Computed values

MACE-MPA-0 (a learned potential that was trained on PBE), at its own relaxed structure and not DFT's gives alpha-MnAs (space group P63/mmc, hexagonal) a unit cell volume (Z = 2) of 65.96 Å³.
r2SCAN+rVV10 predicts that triclinic BaCrO3Cl2 (space group P1, triclinic) has a unit cell volume (Z = 1) of 146.4 Å³.
LDA predicts that orthorhombic ZrTiGe2 (space group Amm2, orthorhombic) has a volume of the conventional unit cell (8 atoms) of 134.6 Å³.
r2SCAN gives cubic RuCoGa2 (space group Fm-3m, cubic) a unit cell volume of 201.1 Å³ and a number of atoms in the cell of 16.
EAM (force field) gives L10 PtPd a unit cell volume (Z = 1) of 29.49 Å³.
rev-vdW-DF2 predicts that monoclinic BiMnTe3 (space group C2/m, monoclinic) has a cell volume (20 atoms) of 598.5 Å³.
PET-OMat-S (machine-learned potential) gives monoclinic Rh4NiZn (space group C2/m, monoclinic) a unit cell volume of 162.4 Å³ and a number of formula units Z of 2.
PBEsol predicts that Ti4CuAg (space group P4/mmm) has a conventional cell volume (6 atoms) of 94.27 Å³.
MACE-MPA-0 (machine-learned potential) gives Mo (space group Im-3m) a cell volume of 31.29 Å³ and a number of atoms in the cell of 2.
LAK gives monoclinic GaCl3 (space group C2/m, monoclinic) a unit cell volume (16 atoms) of 459.4 Å³.
rev-vdW-DF2 predicts that monoclinic TaSnS4 (space group P2/m, monoclinic) has a conventional cell volume (Z = 1) of 131.9 Å³.
r2SCAN gives monoclinic Gd2GeO5 (space group P21/c, monoclinic) a volume of the conventional unit cell of 437.1 Å³ and a number of formula units Z of 4.
PBEsol gives In3AlP4 (space group P3m1) a unit cell volume of 192.6 Å³, a number of formula units Z of 1 and a volume per atom of 24.08 Å³.
r2SCAN predicts that monoclinic Ta3WAs4 (space group Cc, monoclinic) has a cell volume V of 558.9 Å³ and a number of atoms in the cell of 32.
r2SCAN predicts that hexagonal YIrP (space group P63/mmc, hexagonal) has a volume of the unit cell of 113.3 Å³, a number of formula units Z of 2 and a volume per atom of 18.88 Å³.
r2SCAN+rVV10 predicts that wolframite-type InVO4 (space group P2/c) has a unit cell volume of 130.6 Å³, a number of atoms in the cell of 12 and a volume per atom of 10.88 Å³.